Task: estimate the r2SCAN result for monoclinic Y4CoPd (C2/c, No. 15).
Answer: Y 4d contribution to N(E_F) in states per eV per Y atom 0.72, Co 3d contribution to N(E_F) in states per eV per Co atom 0.30 and Pd 4d contribution to N(E_F) in states per eV per Pd atom 0.12

Task: estimate the r2SCAN+U result for tetragonal BiSnMoO6 (P42nm, No. 102).
Answer: K/G 2.50, longitudinal sound velocity v_L 6.04 km/s, transverse acoustic velocity 3.08 km/s, mean sound velocity v_m 3.46 km/s, characteristic Debye temperature Θ 435 K and κ_min 1.2 W/m·K

Task: estimate the r2SCAN result for In2Ta2O5 (C2/m) (remark: the magnetic order is undecided).
Answer: magnetization M 0.1 Bohr magnetons per atom

Q: What does PET-OMat-S (machine-learned potential) give for V2Ni3 (Cmcm)?
A: The bulk modulus is 192 GPa.

Q: What does r2SCAN give for NbPt6Zn (Amm2)?
A: The atomic volume is 15 Å³/atom.

Q: What does r2SCAN+rVV10 give for monoclinic CsNa2Te2 (P21/m, No. 11)?
A: The reflectance at a wavelength of 450 nm is 21 %, the reflectance at a wavelength of 550 nm is 16 %, the reflectance at a wavelength of 633 nm is 13 % and the reflectance at a wavelength of 650 nm is 13 %.

Q: What does HSE06 give for magnesium at the copper position (MgCu) in monoclinic Cu2CdGeTe2Se2 (C2, No. 5)?
A: The transition level ε(+1/0) measured from the VBM is 0.79 eV and the donor ionization energy (+1/0) is 0.00 eV.

Q: What does r2SCAN give for monoclinic Sr5RhAg2 (C2/c, No. 15)?
A: The average net Bader charge per Sr atom is 1.16 e, the average net Bader charge per Rh atom is -2.19 e and the average net Bader charge per Ag atom is -1.80 e.

Q: What does HSE06, on the structure from r2SCAN, of the electrons alone, at long wavelengths give for rhombohedral Gd6WO12 (R-3, No. 148)?
A: The n_max − n_min is 0.052 and the index of refraction is 2.034.

Task: estimate the r2SCAN result for tetragonal YTiCo2 (P4/mmm, No. 123).
Answer: ρλ product along the least favorable axis 25.1 ×10⁻¹⁶ Ω m²

Task: estimate the r2SCAN result for tetragonal MgP (P42/mnm, No. 136).
Answer: one-dimensional rms displacement of Mg atoms at 0 K 0.059 Å and one-dimensional rms displacement of P atoms at 0 K 0.053 Å

Task: estimate the r2SCAN result for the (100) surface of Cr3IrN (Pm-3m) (ending in CrIr over Cr2N and, on the other side, ending in Cr2N over CrIr).
Answer: averaged surface energy E_surf 2.02 J m⁻² and mean surface stress (f_xx + f_yy)/2 (tension positive) 1.4 N/m